Calculated properties

| Compound | Method | Result |
|---|---|---|
| Pnnm PtGe2(110) on Pca21 ZrO2(110) | r²SCAN+rVV10 | shortest distance across 1.89 Å; interface dipole 1.35 eV |
| holmium monosulfide (100) [Fm-3m] on a titanium disilicide (010) [Cmcm] substrate | r²SCAN+rVV10 | shortest distance across 2.81 Å; contact potential -2.93 eV |
| holmium monotelluride (100) [Fm-3m] on a potassium chloride (100) [Fm-3m] substrate | r²SCAN+rVV10 | shortest distance across 3.19 Å; interface dipole 2.21 eV |
| P3221 SiO2(10-10) on P63mc AlN(11-20) | r²SCAN+rVV10 | shortest distance across 1.74 Å |
| aluminum (100) [Fm-3m] on a platinum dioxide (110) [Pnnm] substrate | r²SCAN+rVV10 | shortest distance across 1.73 Å; interface dipole -2.95 eV |
| dimolybdenum nitride (001) [I4₁/amd] on a ScNiSb (100) [F-43m] substrate | r²SCAN+rVV10 | shortest distance across 2.61 Å; interface dipole -0.00827 eV |
| Pd₇Se₂ (10-1) [P2₁/c] on a zirconia (100) [P4₂/nmc] substrate | r²SCAN+rVV10 | shortest distance across 2.12 Å; interface dipole 1.20 eV |
| zinc gallate (100) [Fd-3m] on a germanium telluride (100) [Fm-3m] substrate | r²SCAN+rVV10 | shortest distance across 1.89 Å; interface dipole 0.81 eV |
| tin (100) [I4₁/amd] on a lanthanum scandate (001) [Pnma] substrate | r²SCAN+rVV10 | shortest distance across 2.18 Å; interface dipole 1.02 eV |
| Fd-3m ScNi2(111) on R-3c Ga2O3(0001) | r²SCAN+rVV10 | shortest distance across 2.13 Å; interface dipole -0.956 eV |
| Nb₃B₂ (100) [P4/mbm] on a gallium antimonide (110) [F-43m] substrate | r²SCAN+rVV10 | shortest distance across 2.10 Å; interface dipole -0.31 eV |
| Cmce Ga(001) on P63/m Sr3GaN3(0001) | r²SCAN+rVV10 | shortest distance across 2.05 Å; interface dipole 2.03 eV |
| Cmcm Pd3S(110) on P-4m2 InGaSb2(112) [zincblende (110)] | r²SCAN+rVV10 | shortest distance across 2.44 Å; interface dipole 0.42 eV |
| carbon (110) [Fd-3m] on a strontium carbonate (101) [Pnma] substrate, lattice match 3 | r²SCAN+rVV10 | shortest distance across 1.49 Å |
| silica (100) [P4₁2₁2] on an indium phosphide (110) [F-43m] substrate | r²SCAN+rVV10 | shortest distance across 1.67 Å |
| tantalum phosphide (001) [I4₁md] on a Cr₃C (001) [Pnma] substrate | r²SCAN+rVV10 | shortest distance across 2.39 Å; contact potential 0.0538 eV |